First-principles data

Al2GeS in I-42d was studied in r2SCAN meta-GGA, where its mass per unit volume equals 3.01 g cm⁻³, its E_compound − E_competing phases equals 41 meV/atom and its E_coh equals 4.01 eV per atom.